Simulation summary

- ZrSiTe in P4/nmm: r2SCAN+SOC (remark: The undoped crystal's own electrons and holes change the coefficient by 10 μV/K or more up to 10²¹ per cm³ at 300 K, up to 10²¹ at 600 K and up to 10²¹ at 900 K, and the second set's often at heavier doping and lower temperature too. Those values, of which some even have their sign reversed, hang on the overlap, and on giving electrons and holes the same relaxation time. r2SCAN can close a real gap. HSE06 gives these bands no gap) thermopower S (undoped, T = 900 K) -8 μV/K
- InSb2Se in C2/m: r2SCAN+SOC (remark: The undoped crystal's own electrons and holes change the coefficient by 10 μV/K or more up to 10¹⁹ per cm³ at 300 K, up to 10²⁰ at 600 K and up to 10²⁰ at 900 K, and the second set's often at heavier doping and lower temperature too. Those values hang on the overlap, and on giving electrons and holes the same relaxation time. r2SCAN can close a real gap. HSE06 gives these bands a gap of 0.17 eV) undoped thermopower at 300 K with ∇T along the direction of best electrical conduction 44 μV/K, undoped thermopower at 600 K with ∇T along the direction of best electrical conduction 35 μV/K, undoped thermopower at 900 K with ∇T along the direction of best electrical conduction 27 μV/K, thermopower S at 300 K (undoped, direction of second-highest electrical conductivity) -55 μV/K, thermopower S at 600 K (undoped, direction of second-highest electrical conductivity) -42 μV/K, thermopower S at 900 K (undoped, direction of second-highest electrical conductivity) -9 μV/K
- PdAgO2 in P2/m: r2SCAN+SOC (remark: The undoped crystal's own electrons and holes change the coefficient by 10 μV/K or more up to 10¹⁸ per cm³ at 300 K, up to 10²⁰ at 600 K and up to 10²¹ at 900 K, and the second set's often at heavier doping and lower temperature too. Those values, of which some even have their sign reversed, hang on the gap, and on giving electrons and holes the same relaxation time. r2SCAN usually makes a gap too narrow. HSE06 gives these bands a gap of 1.23 eV) thermopower S (undoped, T = 300 K) -186 μV/K, thermopower S (undoped, T = 600 K) -124 μV/K, thermopower S (undoped, T = 900 K) -115 μV/K
- RuLa3I3 in P2_1/m: r2SCAN+SOC (remark: The undoped crystal's own electrons and holes change the coefficient by 10 μV/K or more up to 10²⁰ per cm³ at 300 K, up to 10²⁰ at 600 K and up to 10²¹ at 900 K, and the second set's often at heavier doping and lower temperature too. Those values hang on the overlap, and on giving electrons and holes the same relaxation time. r2SCAN can close a real gap. HSE06 gives these bands a gap of 0.14 eV) undoped thermopower at 300 K with ∇T along the direction of best electrical conduction 1 μV/K, undoped thermopower at 600 K with ∇T along the direction of best electrical conduction 15 μV/K, undoped thermopower at 900 K with ∇T along the direction of best electrical conduction 23 μV/K, thermopower S at 300 K (undoped, direction of second-highest electrical conductivity) 99 μV/K, thermopower S at 600 K (undoped, direction of second-highest electrical conductivity) 57 μV/K, thermopower S at 900 K (undoped, direction of second-highest electrical conductivity) 67 μV/K
- Pb2Se5 in P1: HSE06+SOC thermopower S (undoped, T = 300 K) -327 μV/K, thermopower S (undoped, T = 600 K) -238 μV/K, thermopower S (undoped, T = 900 K) -197 μV/K
- RhAs2 in P2_1/c: r2SCAN+SOC (remark: The undoped crystal's own electrons and holes change the coefficient by 10 μV/K or more up to 10¹⁹ per cm³ at 600 K and up to 10²⁰ at 900 K, and the second set's often at heavier doping and lower temperature too. Those values hang on the gap, and on giving electrons and holes the same relaxation time. r2SCAN usually makes a gap too narrow. HSE06 gives these bands a gap of 0.68 eV) thermopower S (undoped, T = 300 K) -12 μV/K, thermopower S (undoped, T = 600 K) 72 μV/K, thermopower S (undoped, T = 900 K) 72 μV/K
- In4Se3S in P63mc: r2SCAN+SOC (remark: The undoped crystal's own electrons and holes change the coefficient by 10 μV/K or more up to 10¹⁸ per cm³ at 900 K, and the second set's often at heavier doping and lower temperature too. Those values hang on the gap, and on giving electrons and holes the same relaxation time. r2SCAN usually makes a gap too narrow. HSE06 gives these bands a gap of 1.25 eV) thermopower S (undoped, T = 600 K) -303 μV/K